First-principles data

compound  symmetry  case  functional  lowest ω_opt(Γ) (< 0 if imaginary) [1/cm]
SnCu₂Br₆  R3̄, rhombohedral  under 8 GPa pressure  rVV10  33.39
MgCuIn  F-43m  -  DFT-HSE06  146.8
Al₅Nb₃As  C2, monoclinic  -  DFT-r2SCAN  89.89
CaCo2Si2  I4/mmm  +2.4% biaxial strain in the (001) plane  PET-MAD-S 1.6 (machine-learned potential)  200.8